Computed values

crystal & symmetry & functional & remark & energy of mixing ΔE$_{mix}$ (reference states: RhSn$_2$ and RhIn$_2$, both in space group I4/mcm) [meV per atom] \\
\hline
InRhSn & Ima2 & DFT-LDA & doubtful: it includes the strain energy of another functional's geometry & -0.940 \\